{"compound": "monoclinic NiAsF", "space_group": "P2/m, no. 10", "method": "DFT (r2SCAN)", "ΔEf [eV atom⁻¹]": -1.05}
{"compound": "orthorhombic Cr4HfSc", "space_group": "F222, no. 22", "method": "DFT (r2SCAN)", "ΔEf [eV atom⁻¹]": 0.15}
{"compound": "triclinic Rb2IClF6", "space_group": "P1, no. 1", "method": "DFT (r2SCAN)", "ΔEf [eV atom⁻¹]": -2.06}
{"compound": "TlCdCl2F", "space_group": "P21/m", "method": "r²SCAN+rVV10", "ΔEf [eV atom⁻¹]": -1.65}